{"formula": "VCrMnAl", "sg": "F-43m", "xc": "r2SCAN", "unit cell volume [Å³]": 209.6, "number of atoms in the cell": 16, "volume per atom [Å³]": 13.10}
{"formula": "TaCo", "sg": "P63/mmc", "xc": "r2SCAN", "unit cell volume [Å³]": 166.1, "number of formula units Z": 6}
{"formula": "Zn2(BO3)(OH)", "sg": "P21", "xc": "r2SCAN+rVV10", "unit cell volume (Z = 2) [Å³]": 179.2}
{"formula": "As2OS2", "sg": "Cmc21", "xc": "HSE06+D3(BJ)", "unit cell volume [Å³]": 380.8, "number of formula units Z": 4}